Calculated properties

rhombohedral Ba3ZnO4 (R-3c, rhombohedral) by r2SCAN+D4 => average electron effective mass 0.94 m_0
NiP2O7 (P21) by r2SCAN+U => average electron effective mass 0.99 m_0